Calculated properties

Compound & Case & Theory & Remark & Result \\
\hline
3C-silicon carbide & nearest-neighbor $\mathrm{V_{Si}}$–$\mathrm{H_{i}}$ pair & r²SCAN & v_Si–H_i can rearrange into a lower defect; v_Si can rearrange into a lower defect & binding energy (positive if they attract) (v_Si(-1) + H_i(+1) → v_Si–H_i(0)) 3.90 eV; binding energy (positive if they attract) (v_Si(0) + H_i(-1) → v_Si–H_i(-1)) 4.38 eV \\
ferroelectric orthorhombic hafnium oxide & nearest-neighbor $\mathrm{Ti_{Hf}}$–$\mathrm{O_{i}}$ pair & HSE06 & - & binding energy (positive if they attract) (Fermi level at mid-gap) 0.21 eV; binding energy (positive if they attract) (between neutral defects) 0.36 eV \\